Simulation summary

At the r²SCAN level, perovskite CaFeO3 (space group Pnma) shows a lead of the lowest order, collinear or not, over parallel spins of 0.0 meV per magnetic atom.